First-principles data

Q: What does MS1 give for a neutral vacancy on the boron sublattice in tetragonal BCaCuN (space group P4/nmm) (32-atom host supercell, chemical potentials taken from the elemental phases) (remark: doubtful: it includes the strain energy of another functional's geometry)?
A: The formation energy E_f is 2.44 eV.

Q: What does r2SCAN give for rhombohedral Hf6NO (space group R-3)?
A: The absorptive part of the interband relative permittivity at 0.5 eV is 21, the absorptive part of the interband relative permittivity at 0.75 eV is 24, the absorptive part of the interband relative permittivity at 1 eV is 30, the absorptive part of the interband relative permittivity at 1.25 eV is 25, the absorptive part of the interband relative permittivity at 1.5 eV is 25 and the absorptive part of the interband relative permittivity at 2 eV is 18.

Task: estimate the r2SCAN+rVV10 result for monoclinic Br4I2K2Tc (space group C2/m).
Answer: average electron effective mass 3.60 m_e

Task: estimate the r2SCAN result for triclinic Ba-Sn-Bi compound Ba2Sn8Bi (space group P-1).
Answer: worst-axis ρ0λ 38.7 ×10⁻¹⁶ Ω m²

Task: estimate the r2SCAN result for tetragonal Pd-Cu compound Pd4Cu5 (space group I4/mmm).
Answer: average Bader volume of Pd 15.3 Å³ and average Bader volume of Cu 11.4 Å³

Task: estimate the r2SCAN result for tetragonal Sc-Cu-In compound Sc2Cu2In (space group P42/mnm).
Answer: plasma frequency 3.15 eV, RMS Fermi velocity 3.01 ×10⁵ m/s, bulk resistivity × electron mean free path 16.2 ×10⁻¹⁶ Ω m², plasma frequency along the direction where it is lowest 2.53 eV, largest principal plasma frequency 4.12 eV and ρ × λ (best axis) 9.78 ×10⁻¹⁶ Ω m²

Q: What does HSE06 give for trigonal CoCs2O6Te (space group P-3m1) (temperature: 300)?
A: The 4-phonon scattering normalised by total scattering for heat-transporting modes at 300 K (phonon Boltzmann equation, HSE06 hybrid DFT) is 15.8 % and the thermal-conductivity-weighted median phonon mean free path at 300 K from HSE06 BTE calculations is 13.6 nm.

Q: What does r2SCAN give for triclinic AuH6RbSi (space group P1)?
A: The computed smallest direct gap is 4.39 eV and the computed band-gap energy (incl. SOC) is 4.14 eV.